AuGe5Se4 (I4/mmm, #139) by r²SCAN => DOS at the Fermi level 0.20 per eV per atom
W4Rh5Zn (P4/mmm, #123) by r²SCAN => DOS at the Fermi level 0.45 per eV per atom
TaAl2 (Cmcm, #63) by r²SCAN => DOS at the Fermi level 0.28 per eV per atom
ScSn5 (Cmmm, #65) by r²SCAN => DOS at the Fermi level 0.59 per eV per atom
TaFeIr2 (P4/mmm, #123) by r²SCAN => DOS at the Fermi level 0.38 per eV per atom
Ti4AgSi4 (C2/m, #12) by r²SCAN => DOS at the Fermi level 0.47 per eV per atom
Y3Rh4Ge4 (Immm, #71) by r²SCAN => DOS at the Fermi level 0.48 per eV per atom
BaLaFe2O6 (P4/mmm) by r2SCAN+U => DOS at the Fermi level 0.10 per eV per atom